Calculated properties

Compound & Symmetry & Functional & Result \\
\hline
GdYCu$_{2}$O$_{4}$ & P$\bar{3}$m1 & DFT (r2SCAN) & electron density-of-states effective mass 2.0 m0; effective DOS N$_{c}$ (T = 300 K) 6.9e+19 per cm³; E(next same-spin CB) − E(lowest CB) 0.00 eV; m$_{h}$* 4.3 m0; effective hole mass for density of states calculations 13 m0; valence-band effective DOS at 300 K 1.2e+21 per cm³ \\
cubic ErSb(100)/cubic HfO$_{2}$(111) interface & - & r2SCAN+rVV10 & shortest interfacial contact distance 2.18 Å; interfacial dipole 0.52 eV \\